Calculations on zinc germanium nitride (ZnGeN2) (space group #122) with r²SCAN yield a nearest neighbours (Ge–N) of 1.86 Å and a nearest neighbours (Zn–N) of 2.03 Å.